Compound, Space group, Functional, Remark, Total magnetic moment [μB per formula unit]
FeCo3Al2, P4/mmm, PBEsol+SOC, -, 5.11
Mg3SeS2, Cmc21, HSE, -, 0.00
La3AcO4Cl4, Pmm2, r2SCAN+rVV10, -, 0.00
Ta3BeB8, Fmm2, r²SCAN, -, 0.00
KTiO2F, P4/mmm, r²SCAN, -, 0.00
Ca5BiO5, P4/mmm, rev-vdW-DF2, -, 0.00
Ba2SrRuO6, R-3, GGA-PBEsol, not the ground state, 1.98
Bi6RuO12, R-3, r²SCAN, the magnetic order is undecided, 2.00
ThIr2Si2, I4/mmm, GGA-PBEsol, -, 0.00
NaLiCaI4, P2/m, GGA-PBE, -, 0.00
CoTi4S8, C2/m, r²SCAN, -, 1.46
Ba5MgBi2Sb2, Cm, HSE, -, 0.00
VSiN2, R-3m, r²SCAN, -, 0.00
Pb16MgZn3Ti4Nb8O48, Cm, r²SCAN, -, 0.00
WCo3, Pm-3m, GGA-PBE, -, 0.54
MnO2, C2/m, GGA-PBE, -, 0.60
Rb2IrN2, P-3m1, r²SCAN, -, 0.00
LiMnRe3O12, Pm, PBE+U, -, 0.00
AgIn3Sb2Te2, P-4m2, HSEsol, -, 0.00
V7Tc7Ni3Al4B14, Amm2, r²SCAN, -, 0.00
SrPdSnSb, Cmcm, r2SCAN+rVV10, -, 0.00
Fe3PdN, Pm-3m, DFT-LDA, -, 7.84
CoSnF4, C2, r2SCAN+U, -, 0.00
cubic antiperovskite Mg3AsN, -, r²SCAN, -, 0.00
TmMg5Tl3, Amm2, r²SCAN, 4f moments left out, 0.00
Ta2CN, R3m, r²SCAN, -, 0.00
ZrSI, Cmcm, r2SCAN+rVV10, -, 0.00
MgMnP, P4/nmm, r²SCAN, -, 0.00
Ba2PdAg, Amm2, r²SCAN, -, 0.00
Ti3C, Immm, r²SCAN, -, 0.00
HfZrV2S8, C2/m, r2SCAN+D3(BJ), another spin order may be lower, 2.01
Ca3Fe2AlSi3, P63/mmc, GGA-PBE, -, 0.00